Computed values

LuInSe2 (R-3m); r²SCAN+rVV10; max. Brillouin FOM (n⁷p²/ρv) 4841.6 10⁻⁹ m² s/kg; mean refractive index change per unit pressure 40.82 10⁻³ per GPa; maximum stress-optic coefficient 39.7 per TPa; maximum acousto-optical figure of merit n⁶p²/(ρv³) for longitudinal sound waves 121.14 10⁻¹⁵ s³/kg
TlRe3Se4Cl2 (#2); r²SCAN+rVV10; max. Brillouin FOM (n⁷p²/ρv) 3371.5 10⁻⁹ m² s/kg; mean refractive index change per unit pressure 77.04 10⁻³ per GPa; maximum stress-optic coefficient 47.31 per TPa; maximum acousto-optical figure of merit n⁶p²/(ρv³) for longitudinal sound waves 390.2 10⁻¹⁵ s³/kg
vacancy-ordered double perovskite Cs2PtBr6; r²SCAN+rVV10; max. Brillouin FOM (n⁷p²/ρv) 1044.9 10⁻⁹ m² s/kg; mean refractive index change per unit pressure 82.50 10⁻³ per GPa; maximum stress-optic coefficient 40.6 per TPa; maximum acousto-optical figure of merit n⁶p²/(ρv³) for longitudinal sound waves 189.6 10⁻¹⁵ s³/kg